{"formula": "SbGaO2Se", "sg": "No. 99", "xc": "PBEsol", "volume of the unit cell (Z = 1) [Å³]": 81.64}
{"formula": "LiPbSi", "sg": "P63/mmc", "xc": "PBEsol", "volume of the unit cell [Å³]": 124.0, "number of formula units Z": 2}
{"formula": "Co6RuNi", "sg": "No. 25", "xc": "MACE-MPA-0 (machine-learned potential)", "volume of the unit cell (8 atoms) [Å³]": 90.59}
{"formula": "Cd2HgZn2Se5", "sg": "R3m", "xc": "r2SCAN", "volume of the unit cell (hexagonal axes) [Å³]": 793.9, "number of formula units Z": 3}
{"formula": "ZrS", "sg": "No. 129", "xc": "vdW-DF3-opt1", "volume of the unit cell (Z = 2) [Å³]": 70.42}
{"formula": "W2Mn3Si", "sg": "No. 194", "xc": "r2SCAN", "volume of the unit cell [Å³]": 152.3, "number of formula units Z": 2, "volume per atom [Å³]": 12.69}
{"formula": "Ta2O5", "sg": "No. 139", "xc": "RPBE", "volume of the unit cell (Z = 2) [Å³]": 271.0}
{"formula": "HfRuSi", "sg": "P-6m2", "xc": "optB88-vdW", "volume of the unit cell (3 atoms) [Å³]": 48.71}
{"formula": "CuNiBi2In8", "sg": "No. 139", "xc": "MACE-MPA-0 (machine-learned potential)", "volume of the unit cell [Å³]": 649.0, "number of atoms in the cell": 24}
{"formula": "Ir2RhSe8", "sg": "No. 2", "xc": "PBEsol", "volume of the unit cell (11 atoms) [Å³]": 210.8}
{"formula": "MnFeSi4", "sg": "No. 123", "xc": "r2SCAN", "volume of the unit cell (6 atoms) [Å³]": 75.12}
{"formula": "Ba3YNiO6", "sg": "No. 167", "xc": "PBE+U", "volume of the unit cell (hexagonal axes, 66 atoms) [Å³]": 1071}
{"formula": "Ca2La4Hf2ON", "sg": "No. 139", "xc": "PBEsol", "volume of the unit cell (20 atoms) [Å³]": 485.1}
{"formula": "NiMn", "sg": "No. 187", "xc": "WC", "remark": "not the ground state; doubtful", "volume of the unit cell [Å³]": 20.68, "number of formula units Z": 1}
{"formula": "V2Pd", "sg": "Fd-3m", "xc": "PET-OMat-S (machine-learned potential)", "volume of the unit cell (24 atoms) [Å³]": 334.4, "volume per atom [Å³]": 13.93}
{"formula": "BiSeCl", "sg": "No. 11", "xc": "rev-vdW-DF2", "volume of the unit cell [Å³]": 179.2, "number of formula units Z": 2}
{"formula": "PbTi3O7", "sg": "P21/m", "xc": "HSE06", "volume of the unit cell [Å³]": 266.4, "number of atoms in the cell": 22, "volume per atom [Å³]": 12.11}
{"formula": "Pd", "sg": "Im-3m", "xc": "optB86b-vdW", "volume of the unit cell [Å³]": 30.03, "number of atoms in the cell": 2}
{"formula": "C15 TiCo2", "sg": "Fd-3m", "xc": "EAM (force field)", "volume of the unit cell [Å³]": 314.6, "number of formula units Z": 8}
{"formula": "Zn2SbFe3O8", "sg": "No. 166", "xc": "PBEsol", "volume of the unit cell (hexagonal axes) [Å³]": 466.3, "number of atoms in the cell": 42}
{"formula": "Ag2ZnInS4", "sg": "No. 82", "xc": "r2SCAN", "volume of the unit cell [Å³]": 363.7, "number of atoms in the cell": 16, "volume per atom [Å³]": 22.73}
{"formula": "Ti2CSn", "sg": "No. 166", "xc": "MACE-MPA-0 (machine-learned potential)", "volume of the unit cell (hexagonal axes) [Å³]": 183.0, "number of atoms in the cell": 12, "volume per atom [Å³]": 15.25}
{"formula": "Pb3ZrSn2O9", "sg": "No. 164", "xc": "SevenNet-0 (machine-learned potential)", "volume of the unit cell (15 atoms) [Å³]": 215.2}
{"formula": "BSc3Al3Sb7", "sg": "No. 160", "xc": "SevenNet-l3i5 (machine-learned potential)", "volume of the unit cell (hexagonal axes, 42 atoms) [Å³]": 1263, "volume per atom [Å³]": 30.07}
{"formula": "Hg3SnSeTe3", "sg": "No. 160", "xc": "r2SCAN", "volume of the unit cell (hexagonal axes) [Å³]": 670.2, "number of atoms in the cell": 24, "volume per atom [Å³]": 27.92}
{"formula": "Cs2MnPdCl6", "sg": "I4/mmm", "xc": "PBE+U", "volume of the unit cell [Å³]": 603.0, "number of formula units Z": 2}
{"formula": "Ti3MoAl2C2", "sg": "No. 156", "xc": "HSE06", "volume of the unit cell [Å³]": 107.5, "number of formula units Z": 1}
{"formula": "C7H5NO5", "sg": "No. 2", "xc": "HSE06+D3", "volume of the unit cell (36 atoms) [Å³]": 355.5, "volume per atom [Å³]": 9.874}
{"formula": "RbMg4Sn3", "sg": "No. 123", "xc": "r2SCAN", "volume of the unit cell (8 atoms) [Å³]": 228.2}
{"formula": "Hg3ZnS2Se2", "sg": "Cm", "xc": "LDA", "volume of the unit cell [Å³]": 404.3, "number of atoms in the cell": 16, "volume per atom [Å³]": 25.27}
{"formula": "GaAl4PAs4", "sg": "R3m", "xc": "LDA", "volume of the unit cell (hexagonal axes) [Å³]": 663.1, "number of formula units Z": 3}
{"formula": "TiPd2Al", "sg": "P63/mmc", "xc": "PET-OMAD-S (machine-learned potential)", "volume of the unit cell [Å³]": 124.4, "number of formula units Z": 2, "volume per atom [Å³]": 15.55}